Computed values

r2SCAN+rVV10 run on SrAu2SiSe4 (space group I222) finished: electron band mass = 0.26 m_0